triclinic C13H13O5PW [P-1, No. 2]; r2SCAN+rVV10; electron mass (along a) 2.0 m_e; electron mass (at 24° from [011]) 26 m_e; electron mass (at 3° from [01−1]) 44 m_e
tetragonal ReAm2O5 [I4/m, No. 87]; r²SCAN; electron mass (in the ab plane) 6.0 m_e; electron mass (along c) 0.57 m_e
tetragonal Be2SeS [I-42d, No. 122]; r²SCAN; electron mass (in the ab plane) 0.35 m_e; electron mass (along c) 0.39 m_e
Rb3VCl7 [P4/mbm]; r2SCAN+U+rVV10; electron mass (in the ab plane) 3.0 m_e; electron mass (along c) 1.1 m_e